DFT results

With r2SCAN meta-GGA, we obtain for RhPt₂Zn₆ [C2/m, monoclinic] an energy above hull of 49 meV/atom, a cohesive energy of 3.29 eV/atom, a states at Fermi level of 0.23 per eV per atom, an unenhanced Sommerfeld coefficient of 4.86 mJ/(mol K²), a density of 11.7 g/cm³ and a formation energy with spin-orbit coupling of -0.425 eV/atom.